Simulation summary

We ran r²SCAN on rhombohedral CaAl₂As₂O₇ (R32, No. 155) and found that its large-polaron binding energy for holes is 535 meV and its binding energy E_b of the Frohlich electron polaron is 235 meV.
We ran r²SCAN on monoclinic ordered Sc₀.₂₅Ga₀.₇₅N (Cm, No. 8) and found that its large-polaron binding energy for holes is 121 meV and its binding energy E_b of the Frohlich electron polaron is 42 meV.
We ran r²SCAN on hexagonal Y₃CuGeS₇ (P6₃, No. 173) and found that its large-polaron binding energy for holes is 56 meV and its binding energy E_b of the Frohlich electron polaron is 45 meV.